Simulation summary

We ran r²SCAN on a half-Heusler MgPtSb(111) slab (F-43m, no. 216) (remark: on the Mg side of (111), nearest to Pt) and found that its H2 dissociation barrier starting from the gas-phase molecule at the r2SCAN level is 0.42 eV, its r2SCAN saddle-point energy for H2 dissociation is 0.42 eV and its final-state energy for H2 dissociation onto adjacent sites (r2SCAN) is -0.61 eV.
When a rhombohedral BaMo6O12(10-11) slab (R-3, no. 148) is calculated with r²SCAN (remark: on (10−11), next to Mo and O), the H2 dissociation barrier starting from the gas-phase molecule at the r2SCAN level is 0.49 eV, the r2SCAN activation energy for dissociation of adsorbed H2 is 0.68 eV, the r2SCAN saddle-point energy for H2 dissociation is 0.49 eV and the final-state energy for H2 dissociation onto adjacent sites (r2SCAN) is -0.76 eV.